{"formula": "V2LiNaS4", "sg": "P-3m1", "xc": "r2SCAN+D3(BJ)", "mean electron mass [m_e]": 0.89}
{"formula": "Ga2BaSe2S2", "sg": "Cccm", "xc": "r2SCAN+rVV10", "mean electron mass [m_e]": 0.43}
{"formula": "Hf2CdTeO8", "sg": "Cmmm", "xc": "DFT (r2SCAN)", "mean electron mass [m_e]": 0.64}
{"formula": "RbMgMoCl6", "sg": "P312", "xc": "r2SCAN+U+rVV10", "mean electron mass [m_e]": 6.90}
{"formula": "Cs3LaAs2O8", "sg": "P-3m1", "xc": "DFT (r2SCAN)", "mean electron mass [m_e]": 0.49}
{"formula": "indium monosulfide", "sg": "R-3m", "case": "ultrathin sheet, thickness of 4 layers", "xc": "HSE06+D3", "mean electron mass [m_e]": 0.21}
{"formula": "Ge3SeS5", "sg": "R3", "xc": "r2SCAN+D3(BJ)", "mean electron mass [m_e]": 0.35}
{"formula": "potassium hexaiodotechnetate(IV)", "sg": "P2_1/c", "xc": "r2SCAN+rVV10", "mean electron mass [m_e]": 1.80}
{"formula": "Ca3MgFe2C6O18", "sg": "P-1", "xc": "r2SCAN+U", "mean electron mass [m_e]": 6.20}
{"formula": "Ag2CeNa2S4", "sg": "C2/m", "xc": "DFT (r2SCAN)", "mean electron mass [m_e]": 34.00}
{"formula": "OsLiRb3O4", "sg": "C2/c", "xc": "DFT (r2SCAN)", "mean electron mass [m_e]": 19.00}
{"formula": "Be2Cd2S3Se", "sg": "Pmm2", "xc": "DFT-PBEsol", "mean electron mass [m_e]": 0.20}
{"formula": "Ni2NaAtO6", "sg": "R3", "xc": "r2SCAN+U", "mean electron mass [m_e]": 0.60}
{"formula": "Rb4Cs2OTe2", "sg": "C2/m", "xc": "DFT (r2SCAN)", "mean electron mass [m_e]": 0.32}
{"formula": "PaOTeBr", "sg": "R3m", "xc": "r2SCAN+rVV10", "mean electron mass [m_e]": 4.20}
{"formula": "SnSrSe2", "sg": "Pmn2_1", "xc": "r2SCAN+rVV10", "mean electron mass [m_e]": 0.26}
{"formula": "Mn4Si7", "sg": "P-4c2", "case": "+1.6% uniaxial strain along [001], other dimensions held", "xc": "HISS", "mean electron mass [m_e]": 1.19}
{"formula": "Ga3Sc5N8", "sg": "Cmm2", "xc": "DFT (r2SCAN)", "remark": "doubtful", "mean electron mass [m_e]": 0.48}
{"formula": "C10H8N6", "sg": "P21", "case": "at 1.5 GPa", "xc": "rVV10", "mean electron mass [m_e]": 5.64}
{"formula": "C14H11Br2N3O2", "sg": "P-1", "xc": "r2SCAN+rVV10", "mean electron mass [m_e]": 33.00}
{"formula": "HfGa5Y3O14", "sg": "P321", "xc": "DFT (r2SCAN)", "mean electron mass [m_e]": 0.42}
{"formula": "AlTlAgNaS4", "sg": "I-4", "xc": "hybrid DFT (HSE06)", "mean electron mass [m_e]": 0.30}
{"formula": "Ag3P2O7", "sg": "Imma", "xc": "DFT (r2SCAN)", "mean electron mass [m_e]": 1.80}
{"formula": "TiLa2CaO6", "sg": "R3", "xc": "DFT-PBEsol", "remark": "doubtful", "mean electron mass [m_e]": 2.70}